Simulation summary

BiTaO4 [P-1]
functional: HSE
conventional cell volume: 328.3 Å³
number of formula units Z: 4

fluorite-type CoSi₂
functional: LDA
volume of the conventional unit cell (12 atoms): 146.7 Å³

LiSr₂Ca₂GaAs₄ [#8]
functional: GGA-PBE
unit cell volume (20 atoms): 528.2 Å³
volume per atom: 26.41 Å³

BaPb2IF5 [P4/nmm]
functional: r²SCAN
volume of the conventional unit cell (Z = 2): 366.1 Å³